EuSc4S5 (space group R-3m) by r2SCAN meta-GGA (remark: the magnetic order is undecided) => maximum on-site magnetic moment 6.76 μB, spontaneous magnetization 0.00 T, abs(P(EF)) 0.0 %, energy advantage of parallel spin alignment over the best alternative arrangement -2 meV per magnetic atom
K2FeVO5 (space group P21) by r²SCAN+U => maximum on-site magnetic moment 3.69 μB, spontaneous magnetization 0.00 T, energy advantage of parallel spin alignment over the best alternative arrangement -199 meV per magnetic atom